Calculated properties

[r²SCAN with spin–orbit coupling] C₁₂H₂₁F₂NO₃S (P2₁, No. 4): magnitude of the valence-band spin splitting = 0.00 meV, spin-splitting energy ΔE (CB) = 0.00 meV
[r²SCAN with spin–orbit coupling] AgAl₃As₂Te₂ (P4̄m2, No. 115): magnitude of the valence-band spin splitting = 0.00 meV, k-linear spin-splitting coefficient of the valence band = 0.05 eV Å, spin-splitting energy ΔE (CB) = 0.00 meV
[r²SCAN with spin–orbit coupling] LiAgYCl₅ (C2/c, No. 15): magnitude of the valence-band spin splitting = 0.00 meV, k-linear spin-splitting coefficient of the valence band = 0.00 eV Å, spin-splitting energy ΔE (CB) = 0.00 meV, spin-splitting parameter α of the conduction band = 0.00 eV Å
[r²SCAN with spin–orbit coupling] Cs₂Y₂ZrSe₆ (C2/m, No. 12): magnitude of the valence-band spin splitting = 0.00 meV, k-linear spin-splitting coefficient of the valence band = 0.00 eV Å, spin-splitting energy ΔE (CB) = 0.00 meV, spin-splitting parameter α of the conduction band = 0.00 eV Å